| crystal | symmetry | case | functional | mean outward relaxation of the nearest neighbours around the defect [angstrom] | largest displacement magnitude among host-lattice atoms [angstrom] |
|---|---|---|---|---|---|
| Nb5MoC3N3 | P3m1 | neutral N vacancy (site 3 of 3), 48-atom cell | DFT-r2SCAN | 0.001 | 0.053 |
| HfInRu2 | P4/mmm, No. 123 | neutral In-on-Hf antisite defect (In_Hf), simulation box of 32 atoms | DFT-r2SCAN | 0.010 | 0.041 |
| antiperovskite Co3CuN | - | neutral Cu vacancy defect (Vac_Cu), simulation box of 35 atoms | DFT-PBEsol | 0.009 | 0.013 |
| Ni4SnU | F-43m, No. 216 | neutral Sn vacancy defect (Vac_Sn), simulation box of 24 atoms | DFT-PBEsol | -0.086 | 0.372 |